In the laboratory, Ce5Si3 (low-temperature value) shows a Sommerfeld coefficient of 1248 mJ/(mol K²).